First-principles data

Compound & Space group & Case & Method & Lowest optical phonon frequency at Γ (imaginary shown as negative) [cm^-1] \\
\hline
LiNi7 & Fm-3m & on the lattice of PtNi7 & HSE06 & 120.7 \\